Calculated properties

With DFT-r2SCAN, we obtain for La2Rh4Sn3 (Cmce, orthorhombic) an atomic volume of 20.6 Å^3/atom.

With r²SCAN with HSE06 band edges, we obtain for interstitial O (O_i) in Lu2Ti4O11 (C2/c, monoclinic) (under the most favorable growth conditions for the defect) (remark: further charges may be stable) a defect formation energy E^f for a mid-gap Fermi level of 2.46 eV.

Calculations on Pr2Ti2O5S2 (I4/mmm, tetragonal) with DFT-r2SCAN yield an average ion-clamped dielectric constant of 6.20.

With DFT-r2SCAN, we obtain for Ba2Re6S11 (10-14) (R-3c, rhombohedral) (top layer S, then S, Re and S) a surface energy γ of 0.47 J m-2.

Calculations on Ba2SrAlGe2 (Ibam) with DFT-r2SCAN yield a number of 5p electrons per barium atom in filled states of 6.0, a barycentre of the filled part of the Ba 5p band referenced to the Fermi energy of -14.36 eV, a number of 3p electrons per aluminum atom in filled states of 2.1, a barycentre of the filled part of the Al 3p band referenced to the Fermi energy of -4.10 eV, a number of 4s electrons per germanium atom in filled states of 1.6 and a barycentre of the filled part of the Ge 4s band referenced to the Fermi energy of -8.06 eV.

With DFT-r2SCAN, we obtain for Y2C2S (C2/c, monoclinic) a formation energy from the elements of -1.18 eV atom⁻¹.

Calculations on C16H16N2Te4 (P-1) with r²SCAN+D3(BJ) yield a calculated VBM–CBM gap of 0.50 eV.

Calculations on ruthenium-99 Mössbauer spectra of Sc4Ni2RuIn (R-3m, rhombohedral) with DFT-r2SCAN yield a chemical isomer shift of Ru relative to ruthenium metal of 0.11 mm/s, an eQV_zz(Ru) of 0.34 mm/s, a Vzz(Ru) of 4.40 ×10²¹ V/m² and an asymmetry parameter η of the Ru EFG tensor of 0.00.

Calculations on PbCdSTe (11-20) (R3m, rhombohedral) (film 4.2 angstroms in thickness) with HSE06@PBE yield a calculated minimum direct band gap of 2.858 eV.

Calculations on In (101)/TiSi2 (010) (C54 structure) with r²SCAN+rVV10 yield a work of separation of 1.67 J m-2, an effective work of adhesion min(W_sep, 2γ_metal) of 1.03 J m-2, an equilibrium contact angle of 0 ° and an interfacial spacing d of 1.84 Å.

Calculations on the (110) surface of Sc2Ag3Ga2 (Cmmm) (12.0 Å film) with r²SCAN+D3(BJ)-ATM (remark: doubtful: it includes the strain energy of another functional's geometry) yield a surface energy γ of 1.40 J m-2.

Calculations on TiMnRh6 (P4/mmm, tetragonal) with DFT-r2SCAN yield a PDOS(EF) of titanium 3d orbitals per eV per atom of Ti of 0.59, a PDOS(EF) of manganese 3d orbitals per eV per atom of Mn of 0.44 and a PDOS(EF) of rhodium 4d orbitals per eV per atom of Rh of 0.82.

Calculations on AlCrW2O8 (P2/c, monoclinic) with r²SCAN+U yield a calculated direct band gap of 1.46 eV and a calculated SOC-corrected band gap of 1.41 eV.

Calculations on Hf2AuAl2 (C2/m, monoclinic) with DFT-r2SCAN yield a reflectance at 450 nm of 43 %, a reflectance at 550 nm of 50 %, a reflectance at 633 nm of 53 % and a reflectance at 650 nm of 53 %.

Calculations on strontium zinc oxide (P3_121, trigonal) with DFT-r2SCAN yield a constant-volume specific heat capacity at 298 K of 0.457 J g⁻¹ K⁻¹.

Calculations on Y5SbBi4 (Immm) with DFT-r2SCAN yield a lowest zone-center optical phonon frequency (negative if imaginary) of 45.13 cm⁻¹.